DFT results

Within r2SCAN, Al7 Fe5 La1 [Imm2, orthorhombic] is found to have an electric field gradient Vzz at La of 9.47 ×10²¹ V/m², a La quadrupolar asymmetry parameter ηQ of 0.41, a modulus of the lanthanum nuclear quadrupole coupling e²Qq/h of 47.2 MHz and a La NQR frequency ν_NQR (highest line) of 9.94 MHz.

ZrP2O7 (zirconium pyrophosphate) [Pnnm, orthorhombic] was studied in r2SCAN, where its electric field gradient Vzz at Zr equals 1.32 ×10²¹ V/m², its Zr quadrupolar asymmetry parameter ηQ equals 0.83, its modulus of the zirconium nuclear quadrupole coupling e²Qq/h equals 5.62 MHz, its Zr NQR frequency ν_NQR (highest line) equals 1.53 MHz, its electric field gradient Vzz at P equals 5.39 ×10²¹ V/m² and its P quadrupolar asymmetry parameter ηQ equals 0.05.

Within r2SCAN, Cu1 H4 O6 P2 [P2_1/c, monoclinic] is found to have an electric field gradient Vzz at Cu of -15.1 ×10²¹ V/m², a Cu quadrupolar asymmetry parameter ηQ of 0.19, a modulus of the copper nuclear quadrupole coupling e²Qq/h of 80.1 MHz and a Cu NQR frequency ν_NQR (highest line) of 40.3 MHz.

Mn2 Se3 [R-3m, rhombohedral] was studied in r²SCAN+rVV10, where its electric field gradient Vzz at Mn equals 1.05 ×10²¹ V/m², its Mn quadrupolar asymmetry parameter ηQ equals 0.00, its modulus of the manganese nuclear quadrupole coupling e²Qq/h equals 8.34 MHz and its Mn NQR frequency ν_NQR (highest line) equals 2.50 MHz.

Np2Ir3Zn [R-3m] was studied in r2SCAN, where its electric field gradient Vzz at Zn equals -6.35 ×10²¹ V/m², its Zn quadrupolar asymmetry parameter ηQ equals 0.00, its modulus of the zinc nuclear quadrupole coupling e²Qq/h equals 18.7 MHz and its Zn NQR frequency ν_NQR (highest line) equals 5.62 MHz.

Zr4Fe7Si6 [Im-3m] was studied in r2SCAN, where its electric field gradient Vzz at Zr equals 13.2 ×10²¹ V/m², its Zr quadrupolar asymmetry parameter ηQ equals 0.03, its modulus of the zirconium nuclear quadrupole coupling e²Qq/h equals 56.2 MHz, its Zr NQR frequency ν_NQR (highest line) equals 16.8 MHz, its electric field gradient Vzz at Si equals 3.00 ×10²¹ V/m² and its Si quadrupolar asymmetry parameter ηQ equals 0.19.

Within r2SCAN, Au4 Mg2 Sc1 Y1 [R-3m, rhombohedral] is found to have an electric field gradient Vzz at Y of -1.02 ×10²¹ V/m², an Y quadrupolar asymmetry parameter ηQ of 0.00, an electric field gradient Vzz at Sc of -0.47 ×10²¹ V/m², a Sc quadrupolar asymmetry parameter ηQ of 0.00, a modulus of the scandium nuclear quadrupole coupling e²Qq/h of 2.52 MHz and a Sc NQR frequency ν_NQR (highest line) of 0.541 MHz.

Al2 In1 Pt8 [C2/m, monoclinic] was studied in r2SCAN, where its electric field gradient Vzz at In equals -11.5 ×10²¹ V/m², its In quadrupolar asymmetry parameter ηQ equals 0.04, its modulus of the indium nuclear quadrupole coupling e²Qq/h equals 214 MHz, its In NQR frequency ν_NQR (highest line) equals 35.6 MHz, its electric field gradient Vzz at Al equals -1.52 ×10²¹ V/m² and its Al quadrupolar asymmetry parameter ηQ equals 0.60.

Within r²SCAN+U, YBiNi2O6 [R3] is found to have an electric field gradient Vzz at Y of 7.06 ×10²¹ V/m², an Y quadrupolar asymmetry parameter ηQ of 0.00, an electric field gradient Vzz at Bi of 7.01 ×10²¹ V/m², a Bi quadrupolar asymmetry parameter ηQ of 0.00, a modulus of the bismuth nuclear quadrupole coupling e²Qq/h of 71.5 MHz and a Bi NQR frequency ν_NQR (highest line) of 11.9 MHz.

Within r2SCAN, Ca1 Ga1 Ni1 Si1 [R3m, rhombohedral] is found to have an electric field gradient Vzz at Si of 4.87 ×10²¹ V/m² and a Si quadrupolar asymmetry parameter ηQ of 0.00.

Within r2SCAN, C2 Nb4 S1 Zn1 [P-6m2, hexagonal] is found to have an electric field gradient Vzz at S of 3.55 ×10²¹ V/m², a S quadrupolar asymmetry parameter ηQ of 0.00, a modulus of the sulfur nuclear quadrupole coupling e²Qq/h of 5.95 MHz and a S NQR frequency ν_NQR (highest line) of 2.98 MHz.

Within r2SCAN, SrAgAl [P21/c] is found to have an electric field gradient Vzz at Al of -1.11 ×10²¹ V/m², an Al quadrupolar asymmetry parameter ηQ of 0.58, a modulus of the aluminum nuclear quadrupole coupling e²Qq/h of 3.92 MHz and an Al NQR frequency ν_NQR (highest line) of 1.11 MHz.